Computed values

AlNbO4 (P2/c), at 600 K / r2SCAN / cubic force at classical thermal amplitudes (% of harmonic) 17 / Γ<sub>4ph</sub> as a percentage of Γ<sub>total</sub> for heat-carrying phonons 7 / wave-like tunneling share of κ<sub>L</sub> in percent 18